Computed values

orthorhombic CsRbPtP₂ in Cmcm, element: Rb; r²SCAN+rVV10, harmonic; first phonon band gap edge ratio from r2SCAN (upper/lower, 1 when there is no gap) 1.28; zero-point energy EZP from r2SCAN phonons 27.0 meV/atom; vibrational entropy S_vib at 298 K (r2SCAN) 215.0 J/(mol K); rubidium phonon band centre ωav (r2SCAN) 70 cm⁻¹; mean force constant of Rb (r2SCAN) 27 N/m; one-dimensional root-mean-square displacement of rubidium at 0 K from r2SCAN 0.0566 Å
orthorhombic CsCuS in Cmcm, element: Cu; r²SCAN, harmonic; first phonon band gap edge ratio from r2SCAN (upper/lower, 1 when there is no gap) 1.49; zero-point energy EZP from r2SCAN phonons 25.4 meV/atom; vibrational entropy S_vib at 298 K (r2SCAN) 134.1 J/(mol K); copper phonon band centre ωav (r2SCAN) 145 cm⁻¹; mean force constant of Cu (r2SCAN) 127 N/m; one-dimensional root-mean-square displacement of copper at 0 K from r2SCAN 0.0546 Å